Calculations on the point defect Pt_{Ni} in Cr3Ni (Pm-3n) (1 in 8) with optB88-vdW yield a near-Fermi-level density of states (DOS, window half-width ≈ 0.4 eV) of 1.400 states/eV per atom. Calculations on the point defect V_{Zn}^{0} in Sr4Zn (Pm-3m) (35-atom cell) with DFT-r2SCAN yield a near-Fermi-level density of states (DOS, window half-width ≈ 0.4 eV) of 1.251 states/eV per atom.